Computed values

At the DFT-r2SCAN level, Zr2Rh4Zn3 [C2/m] shows an E_hull of 77 meV atom⁻¹, an energy of cohesion of 4.87 eV per atom, an electronic density of states at the Fermi level N(E_F) of 0.42 per eV per atom, a bare Sommerfeld coefficient of 8.91 mJ/(mol K²) and a volumetric mass density of 9.52 g/cm³.

According to PBEsol+DMFT, tetragonal IrCu2Ni [I4/mmm] has a Sommerfeld parameter γ of 24.348 mJ/(mol K²).

At the DFT-r2SCAN level, orthorhombic MgGePN [I2_12_12_1] shows a linear CTE α_avg (300 K) of 5.145 ppm/°C, a Grüneisen coefficient at a temperature of 300 K of 0.695, a C_p(300 K) of 80.36 J/(mol K) and an entropy (298.15 K) of 82.40 J/(mol K).

At the PBEsol+DMFT level, orthorhombic NiPtSe2 [Pnnm] (on the lattice of NiPdSe2) shows a Sommerfeld parameter γ of 6.632 mJ/(mol K²).

At the DFT-PBEsol level, zinc-blende SiGe (at 4.5 GPa) shows a linear CTE α_avg (300 K) of 2.480 ppm/°C, a Grüneisen coefficient at a temperature of 300 K of 0.430, a C_p(300 K) of 42.44 J/(mol K) and an entropy (298.15 K) of 50.16 J/(mol K).

At the DFT-r2SCAN level, raspite (PbWO4) [P21/c] shows an isochoric heat capacity C_V at T = 50 K of 34.2 J/(mol K), an isochoric heat capacity C_V at T = 100 K of 61.8 J/(mol K), an isochoric heat capacity C_V at T = 200 K of 96.6 J/(mol K), an isochoric heat capacity C_V at T = 298 K of 115.8 J/(mol K), an isochoric heat capacity C_V at T = 600 K of 138.6 J/(mol K) and an isochoric heat capacity C_V at T = 1000 K of 145.2 J/(mol K). In the lab, PbWO4 (I41/a) shows a heat capacity of 119.9 J/(mol K) (298 K).

At the DFT-r2SCAN level, tetragonal Cu2MnGaS4 [I-42m] shows an isochoric heat capacity C_V at T = 50 K of 49.6 J/(mol K), an isochoric heat capacity C_V at T = 100 K of 104.0 J/(mol K), an isochoric heat capacity C_V at T = 200 K of 161.6 J/(mol K), an isochoric heat capacity C_V at T = 298 K of 180.0 J/(mol K), an isochoric heat capacity C_V at T = 600 K of 194.4 J/(mol K) and an isochoric heat capacity C_V at T = 1000 K of 197.6 J/(mol K).

At the PBEsol+DMFT level, hexagonal Co3Si [P6_3/mmc] (+2% uniaxial strain along [0001]) shows a Sommerfeld parameter γ of 20.080 mJ/(mol K²).

At the DFT-r2SCAN level, orthorhombic V3WIr4 [Cmmm] shows an E_hull of 41 meV atom⁻¹, an energy of cohesion of 6.80 eV per atom, an electronic density of states at the Fermi level N(E_F) of 0.74 per eV per atom, a bare Sommerfeld coefficient of 13.92 mJ/(mol K²), a volumetric mass density of 16.4 g/cm³ and a formation energy E_f calculated with spin–orbit coupling (SOC) of -0.486 eV per atom.

At the DFT-r2SCAN level, orthorhombic La2RhCuZn4 [Amm2] shows an E_hull of 16 meV atom⁻¹, an energy of cohesion of 3.35 eV per atom, an electronic density of states at the Fermi level N(E_F) of 0.44 per eV per atom, a bare Sommerfeld coefficient of 8.24 mJ/(mol K²) and a volumetric mass density of 7.59 g/cm³.

At the DFT-r2SCAN level, tetragonal ScMg12 [I4/mmm] shows an E_hull of 56 meV atom⁻¹, an energy of cohesion of 1.84 eV per atom, an electronic density of states at the Fermi level N(E_F) of 0.42 per eV per atom, a bare Sommerfeld coefficient of 12.9 mJ/(mol K²) and a volumetric mass density of 1.86 g/cm³.

According to DFT-r2SCAN, tetragonal Y2Ir4CuSi3 [P-4m2] has an E_hull of 38 meV atom⁻¹, an energy of cohesion of 6.46 eV per atom, an electronic density of states at the Fermi level N(E_F) of 0.53 per eV per atom, a bare Sommerfeld coefficient of 12.4 mJ/(mol K²), a volumetric mass density of 10.97 g/cm³ and a formation energy E_f calculated with spin–orbit coupling (SOC) of -0.982 eV per atom.

At the PBEsol+DMFT level, monoclinic HfZr2CrC4 [C2/m] (on the lattice of HfTi2CrC4) shows a Sommerfeld parameter γ of 17.360 mJ/(mol K²).

According to DFT-r2SCAN, Ti2CuGa2 [P4/mbm] has an E_hull of 66 meV atom⁻¹, an energy of cohesion of 4.16 eV per atom, an electronic density of states at the Fermi level N(E_F) of 0.43 per eV per atom, a bare Sommerfeld coefficient of 5.00 mJ/(mol K²) and a volumetric mass density of 6.50 g/cm³.

At the PET-MAD, harmonic, at constant volume, on a structure that the potential relaxed and DFT didn't level, cubic lanthanum monoxide (LaO) [Fm-3m] shows a lattice specific heat C_v at 298 K (harmonic phonons, ML potential) of 45.4 J/(mol K).

At the PBEsol+DMFT level, tetragonal MgVSi [P4/nmm] (at 4 GPa) shows a Sommerfeld parameter γ of 4.083 mJ/(mol K²).

At the r²SCAN+U level, Sr3YCo2O8 [Pm] shows an E_hull of 39 meV atom⁻¹, an electronic density of states at the Fermi level N(E_F) of 0.06 per eV per atom, a bare Sommerfeld coefficient of 1.8 mJ/(mol K²) and a volumetric mass density of 5.66 g/cm³.

At the DFT-r2SCAN level, rhombohedral LaYSeS [R3m] shows an E_hull of 6 meV atom⁻¹, an energy of cohesion of 5.64 eV per atom, an electronic density of states at the Fermi level N(E_F) of 0.40 per eV per atom, a bare Sommerfeld coefficient of 3.76 mJ/(mol K²) and a volumetric mass density of 5.70 g/cm³.

According to DFT-r2SCAN, monoclinic Pd8PtAl2 [C2/m] has an E_hull of 25 meV atom⁻¹, an energy of cohesion of 4.63 eV per atom, an electronic density of states at the Fermi level N(E_F) of 0.58 per eV per atom, a bare Sommerfeld coefficient of 15.0 mJ/(mol K²), a volumetric mass density of 11.33 g/cm³ and a formation energy E_f calculated with spin–orbit coupling (SOC) of -0.480 eV per atom.

According to PBEsol+DMFT, orthorhombic CoNi2 [Immm] has a Sommerfeld parameter γ of 73.98 mJ/(mol K²).

At the DFT-r2SCAN level, rhombohedral La3Pd7Ag2 [R-3m] shows an E_hull of 37 meV atom⁻¹, an energy of cohesion of 4.52 eV per atom, an electronic density of states at the Fermi level N(E_F) of 0.48 per eV per atom, a bare Sommerfeld coefficient of 13.6 mJ/(mol K²) and a volumetric mass density of 9.68 g/cm³.

According to DFT-r2SCAN, cubic W3Mo5 [Im-3m] has an E_hull of 6 meV atom⁻¹, an energy of cohesion of 6.51 eV per atom, an electronic density of states at the Fermi level N(E_F) of 0.47 per eV per atom, a bare Sommerfeld coefficient of 8.80 mJ/(mol K²), a volumetric mass density of 13.6 g/cm³ and a formation energy E_f calculated with spin–orbit coupling (SOC) of 0.005 eV per atom.

According to PBEsol+DMFT, tetragonal ZrTi4Fe5 [P4/mmm] has a Sommerfeld parameter γ of 12.67 mJ/(mol K²).

According to DFT-PBEsol, Na3As-type trisodium phosphide (Na3P) has an entropy (298.15 K) of 144.48 J/(mol K).